DFT results

LaAg4Sn (space group F-43m) by r2SCAN → energy above hull 133 meV/atom, cohesive energy 3.34 eV/atom, states at Fermi level 0.45 per eV per atom, unenhanced Sommerfeld coefficient 6.36 mJ/(mol K²), density 8.85 g/cm³, formation energy with spin-orbit coupling -0.229 eV/atom
Sr2YFe3O8 (space group P4/mmm) by r2SCAN+U → isochoric heat capacity (50 K) 45 J/(mol K), isochoric heat capacity (100 K) 129 J/(mol K), isochoric heat capacity (200 K) 234 J/(mol K), isochoric heat capacity (298 K) 283 J/(mol K), isochoric heat capacity (600 K) 329 J/(mol K), isochoric heat capacity (1000 K) 342 J/(mol K)
Y2Zn3Ga (space group Pmm2) by r2SCAN → energy above hull 21 meV/atom, cohesive energy 3.13 eV/atom, states at Fermi level 0.57 per eV per atom, unenhanced Sommerfeld coefficient 8.04 mJ/(mol K²), density 6.13 g/cm³
Ba2Zn6Ge3 (space group P-62m) by a learned potential, harmonic, on a structure that the potential relaxed and DFT didn't → ratio of the lowest phonon gap's upper edge to its lower (1 if there is no gap) by a learned potential 1.06, zero-point energy by a learned potential 23.3 meV per atom, vibrational entropy at 298 K by a learned potential 441 J/(mol K)
Hf3NbCN2 (space group Imm2) by PBEsol+DMFT → electronic heat capacity coefficient γ 6.965 mJ/(mol K²)
LaNi2Si (space group R-3m) by PBEsol+DMFT → electronic heat capacity coefficient γ 6.844 mJ/(mol K²)
W2Pd9Cu (space group P4/mmm) by r2SCAN → energy above hull 94 meV/atom, cohesive energy 4.73 eV/atom, states at Fermi level 0.62 per eV per atom, unenhanced Sommerfeld coefficient 17.5 mJ/(mol K²), density 13.1 g/cm³, formation energy with spin-orbit coupling -0.006 eV/atom
ordered NbS0.5Se0.5Te (space group P3m1), P3m1 ordering, 8% unlike pairs by PBEsol+DMFT → electronic heat capacity coefficient γ 9.966 mJ/(mol K²)
CrTi4Te8 (space group C2/m) by r2SCAN+rVV10 → energy above hull 4 meV/atom, cohesive energy 4.13 eV/atom, states at Fermi level 0.45 per eV per atom, unenhanced Sommerfeld coefficient 13.8 mJ/(mol K²), density 6.23 g/cm³, formation energy with spin-orbit coupling -0.779 eV/atom
Nb2MoO6 (space group P2/c) by r2SCAN+U → isochoric heat capacity (50 K) 18.9 J/(mol K), isochoric heat capacity (100 K) 61.2 J/(mol K), isochoric heat capacity (200 K) 132.3 J/(mol K), isochoric heat capacity (298 K) 170.1 J/(mol K), isochoric heat capacity (600 K) 207.9 J/(mol K), isochoric heat capacity (1000 K) 217.8 J/(mol K)
PuMgBe2H8 (space group P-3) by r2SCAN → energy above hull 44 meV/atom, cohesive energy 2.86 eV/atom, states at Fermi level 0.05 per eV per atom, unenhanced Sommerfeld coefficient 1.4 mJ/(mol K²), density 4.33 g/cm³, formation energy with spin-orbit coupling -0.232 eV/atom
Ta4Ga2C (space group Pbam) by r2SCAN → energy above hull 120 meV/atom, cohesive energy 6.83 eV/atom, states at Fermi level 0.37 per eV per atom, unenhanced Sommerfeld coefficient 6.16 mJ/(mol K²), density 13.21 g/cm³, formation energy with spin-orbit coupling -0.392 eV/atom